Compound  Space group  Functional  Result
Ca2ZnGe  #225  DFT-PBEsol  conventional cell volume (Z = 4) 369.9 Å³
Co4ZnGa3  #166  PET-OMat-S (machine-learned potential)  conventional cell volume (hexagonal axes, Z = 3) 285.9 Å³